Simulation summary

Crystal & Space group & Functional & Formation energy [eV/atom] \\
\hline
AgAuLa2Si2 & #187 & SevenNet-0 (machine-learned potential) & -0.70 \\